## MoBaF$_{6}$ [#148]
r2SCAN+U results
V/N: 17.7 Å3/atom

## InMg$_{2}$CuSe$_{4}$ [#8], (110) surface, Cu termination above Se, from the bulk band edges
r2SCAN+rVV10 results
surface ionisation energy: 4.97 eV

## CsClF$_{2}$ [#12], (010) surface, 12.1 Å thick layer
TASK results
conduction band minimum below the vacuum level: 2.15 eV

## fcc Ar [Fm-3m], +1.6% biaxial strain in the (111) plane
SCAN+rVV10 results
m$_{e}$*: 0.54 m₀
lab value: unstrained Ar (solid, Fm-3m): electron mass 0.45 m_e (from Wannier series of CH3I impurity, impurity exciton spectra)

## InZn$_{2}$AuSr [#107]
r²SCAN results
N(E$_{F}$) with SOC: 0.49 per eV per atom

## Ag2CdSiTe4 [I-42m]
r2SCAN+rVV10 results
bulk modulus: 48 GPa

## GaNi$_{15}$Mn$_{4}$ [#123]
r²SCAN results
N(E$_{F}$): 0.46 per eV per atom

## AlPt$_{2}$HfLa [#119]
r²SCAN results
ε$_{2}$^inter(0.5 eV): 57
ε$_{2}$^inter(0.75 eV): 38
ε$_{2}$^inter(1 eV): 42
ε$_{2}$^inter(1.25 eV): 28
ε$_{2}$^inter(1.5 eV): 26
ε$_{2}$^inter(2 eV): 13

## Y2Au2Al [P4/mbm]
r²SCAN results
main component V$_{zz}$ of the EFG tensor at Y: 4.30 ×10²¹ V/m²
η$_{Q}$(Y): 0.47
main component V$_{zz}$ of the EFG tensor at Al: 1.27 ×10²¹ V/m²
η$_{Q}$(Al): 0.00
modulus of the aluminum nuclear quadrupole coupling e²Qq/h: 4.50 MHz
highest pure quadrupole resonance frequency of aluminum: 1.35 MHz

## TaBa$_{2}$O$_{4}$ [#139]
PBEsol + SOC results
λ$_{e}$-ph: 0.37
share of the total EPC constant due to the three lowest-frequency phonon branches: 14 %
superconducting transition temperature: 0.22 K
superconducting Tc from anisotropic theory: 0.31 K
McMillan T$_{c}$: 0.27 K
critical temperature T$_{c}$ estimated with the Allen–Dynes equation: 0.28 K

## Al$_{6}$Ni$_{5}$Cr [#65]
r²SCAN results
plasma energy ħω_p: 3.59 eV
square root of the mean-square Fermi velocity: 4.12 ×10⁵ m/s
resistivity–mean free path product (ρλ): 16.9 ×10⁻¹⁶ Ω m²
minimum unscreened plasma frequency: 2.61 eV
ω$_{p}$,max: 4.67 eV
ρλ product along the best axis: 10.6 ×10⁻¹⁶ Ω m²

## BaAsF [C2/m]
r2SCAN+rVV10 results
λ$_{dip}$ (reflectance): 390 nm
reflectance at the dip: 27 %